* Ir$_{2}$Mg$_{3}$Ca$_{4}$ (space group C2/m): r²SCAN unit cell volume (Z = 2) 472.7 Å³
* AlAuCu$_{2}$ (space group F-43m): GGA-PBEsol cell volume V (Z = 4) 217.0 Å³